DFT results

Within r²SCAN, C4H4ClN3 [P2_1/c] is found to have a r²SCAN bandgap excluding SOC of 3.77 eV. Ca4GaSn [C2/c] was studied in r²SCAN, where its volume equals 33 Å³/atom. Cu2Pt3Ni [P4/mmm] was studied in r²SCAN, where its modulus of the Ni atomic spin moment with SO coupling equals 1.06 μ_B. Ru3W [Pm-3m] was studied in HISS+SOC (remark: doubtful: it includes the strain energy of another functional's geometry), where its energy difference ΔE with respect to the P63/mmc phase equals 57.22 meV/atom. Negative charge carriers (e⁻) in GaSiTe [R-3m] was studied in HSE06 with spin–orbit coupling, where its peak thermoelectric power factor per relaxation time at 300 K equals 14 ×10¹⁰ W/(m K² s), its peak thermoelectric power factor per relaxation time at 600 K equals 44 ×10¹⁰ W/(m K² s) and its peak thermoelectric power factor per relaxation time at 900 K equals 86 ×10¹⁰ W/(m K² s). K2CuAsBr6 [Fm-3m] was studied in r²SCAN+rVV10, where its energy above the hull (EAH) equals 39 meV/atom, its crystal binding energy relative to isolated atoms equals 2.82 eV/atom and its calculated density equals 4.05 g/cm³. Within r²SCAN+rVV10, a cubic HfN (100)/vacancy-ordered double perovskite Cs2ZrCl6 (100) stack (remark: this method failed a lab check: work of separation) is found to have a W_sep of 0.306 J m-2. AlAuFe2 [P4mm] was studied in r²SCAN, where its absorption cross section per unit volume of a small sphere in water from 400 to 700 nm equals 18 μm²/μm³ and its absorption cross section per unit volume of a small sphere in water from 700 to 1350 nm equals 5.7 μm²/μm³. Within r²SCAN+rVV10, GeSiSe3 [C2/m] is found to have an elastic modulus c44 of 14.0 GPa, an elastic modulus c55 of 16.8 GPa, an elastic modulus c66 of 10.9 GPa, an elastic modulus c15 of 2.4 GPa, an elastic modulus c25 of -8.3 GPa and an elastic modulus c35 of 0.3 GPa. Within r²SCAN+U, CrBiCa2O6 [Cmc2_1] is found to have a Ca-projected ⟨ω_ph⟩ of 208 cm⁻¹, a Bi-projected ⟨ω_ph⟩ of 115 cm⁻¹, a Cr-projected ⟨ω_ph⟩ of 381 cm⁻¹ and an O-projected ⟨ω_ph⟩ of 400 cm⁻¹. Ag3VSe3S [R3m] was studied in r²SCAN with spin–orbit coupling (remark: The undoped crystal's own electrons and holes change the coefficient by 10 μV/K or more up to 10¹⁸ per cm³ at 600 K and up to 10¹⁹ at 900 K, and the second set's often at heavier doping and lower temperature too. Those values hang on the gap, and on giving electrons and holes the same relaxation time. r2SCAN usually makes a gap too narrow. HSE06 gives these bands a gap of 1.53 eV), where its S_undoped(600 K) with DOS scattering equals 611 μV/K and its S_undoped(900 K) with DOS scattering equals 428 μV/K. Within r²SCAN, tetragonal HgO is found to have an imaginary part of the interband dielectric function at 0.5 eV of 0.38, an imaginary part of the interband dielectric function at 0.75 eV of 0.10, an imaginary part of the interband dielectric function at 1 eV of 0.04, an imaginary part of the interband dielectric function at 1.25 eV of 0.06, an imaginary part of the interband dielectric function at 1.5 eV of 2.7 and an imaginary part of the interband dielectric function at 2 eV of 6.0. AlMoO4 [Cmmm] (at 600 K) was studied in r²SCAN+U, where its a-axis phonon thermal conductivity κ_ph equals 10 W/m-K, its κ_L along b equals 8.2 W/m-K and its lattice thermal conductivity along [001] equals 11 W/m-K. A copper vacancy (VCu) in In3CuP2Te2 [P-4m2] was studied in r²SCAN+rVV10 with HSE06 band edges, where its ε(0/1-) − E_v equals 0.04 eV and its E_c − ε(0/1-) equals 0.76 eV. Within r²SCAN+rVV10, amorphous Hf76Ge24 oxide (remark: a learned potential made the glass) is found to have a Cahill–Pohl κ_min at 300 K of 0.87 W/m-K, a high-temperature limit of the Cahill-Pohl minimum thermal conductivity of 0.96 W/m-K, a longitudinal speed of sound of 4.57 km s⁻¹ and a transverse sound speed c_T of 2.43 km s⁻¹. Within r²SCAN, Lu2SiO5 [P21/c] is found to have a mean Lu Bader volume of 11.7 Å^3, a mean Si Bader volume of 2.9 Å^3 and a mean O Bader volume of 14.2 Å^3. a cubic TiN (100)/trigonal Rb2PtC2 (10-10) stack was studied in r²SCAN+rVV10, where its shortest interfacial contact distance equals 3.04 angstrom and its interface dipole Δ equals 1.08 eV. Within r²SCAN, AgSc2La [P4mm] is found to have an unscreened intraband plasma energy of 2.89 eV, a smallest principal Drude plasma energy ħω_p of 1.70 eV, a lowest volume plasmon energy E_p of 11.39 eV, a negative of the ratio of the real to the imaginary part of the permittivity at 633 nm of 0.37, an opaque-surface solar absorptance α_sol of 38 % and a light transmittance τ_v of a 10 nm layer of 29 %. Within HSE06, Ag2CeK2S4 [C2/m] (under uniaxial strain of -4.5% in the [001] direction, other dimensions fixed) is found to have a calculated E_g of 1.4 eV. K4IBrCl2F4 [Amm2] (ε_biax = -4.5% in the (001) plane) was studied in r²SCAN, where its static dielectric constant κ equals 6. Within PBEsol, CrAl4 [I4/m] (remark: without LO-TO splitting) is found to have a highest phonon wavenumber at q = 0 (without LO–TO splitting) of 403 cm⁻¹. Al13In3S21 [Cm] was studied in r²SCAN, where its incompressibility equals 28 GPa. Within r²SCAN, Co12CeB6 [R-3m] is found to have a shear modulus of 126 GPa, an elastic modulus (E) of 319 GPa, a Poisson ratio of 0.26, a calculated density of 8.11 g/cm³, a hydrostatic bulk modulus of 221 GPa and a universal anisotropy index A^U of 0.12. Within r²SCAN, EuFe2P2 [I4/mmm] is found to have a zz component of the Eu electric-field-gradient tensor in its principal axis system of -4.42 ×10²¹ V/m², a η_Q(Eu) of 0.29, a Eu quadrupolar coupling constant C_Q (absolute value) of 96.4 MHz, a position of the highest-frequency peak in the europium NQR spectrum of 28.5 MHz, a zz component of the Fe electric-field-gradient tensor in its principal axis system of 1.96 ×10²¹ V/m² and a η_Q(Fe) of 0.20. Within r²SCAN+U, Tl5V3O12 [Ia-3d] is found to have a volume of 15 Å³/atom. CuTiP2O8 [P1] was studied in HSE06, where its calculated E_g equals 2.0 eV. Within HSE06, Mo(110)/4H-SiC(0001) interface with As on the Si site (1.22 × 10¹⁴ atoms per square centimeter) (remark: the cell has a built-in field; a lone dopant may differ; an idealized interface; the same calculation in r2SCAN failed its lab check on Si and Ge) is found to have an n-type SBH of 1.88 eV and a SBH for holes of 1.26 eV. Within r²SCAN, TiNbIn [C2/m] is found to have a zz component of the Ti electric-field-gradient tensor in its principal axis system of 1.12 ×10²¹ V/m², a η_Q(Ti) of 0.73, a Ti quadrupolar coupling constant C_Q (absolute value) of 6.68 MHz, a position of the highest-frequency peak in the titanium NQR spectrum of 1.35 MHz, a zz component of the Nb electric-field-gradient tensor in its principal axis system of 8.91 ×10²¹ V/m² and a η_Q(Nb) of 0.04. Within r²SCAN, BiAgP2O7 [P2_1/c] is found to have a valence-band separation E_v1 − E_v2 of 0.00 eV. A (1 0 0) slab of SnCdO2 [P2_1/m] (11.9 Å thick film) was studied in r²SCAN, where its E_vac − E_VBM equals 4.5 eV. An antimony-on-aluminum antisite defect (SbAl) in Al8SbAs7 [F-43m] (16e (0.62, 0.62, 0.62)) was studied in r²SCAN with HSE06 band edges (remark: further charges may be stable), where its zero-phonon line (ZPL) for hole capture at q = 0 equals 1.02 eV, its lattice relaxation energy for hole capture by the 0 charge state equals 0.23 eV, its mean energy of the phonons coupled to hole capture by a centre of charge 0 equals 27 meV, its lower bound on the Huang–Rhys factor S for hole capture in charge state 0 equals 8.4, its classical hole capture barrier from the configuration coordinate diagram (initial charge 0) equals 0.68 eV and its vertical emission energy for radiative hole capture by the 0 state equals 0.79 eV. Within r²SCAN+rVV10, C16H13N3S2 [P21] is found to have a carbon 2p occupation number per atom of 2.8, an occupied C 2p band center relative to the valence band maximum of -4.91 eV, a hydrogen 1s occupation number per atom of 0.7, an occupied H 1s band center relative to the valence band maximum of -5.76 eV, a nitrogen 2p occupation number per atom of 3.6 and an occupied N 2p band center relative to the valence band maximum of -3.87 eV.